Crystal; Space group; Theory; Mean electron mass [m_e]
orthorhombic CaYAuSe3; Cmcm, orthorhombic; r2SCAN; 0.48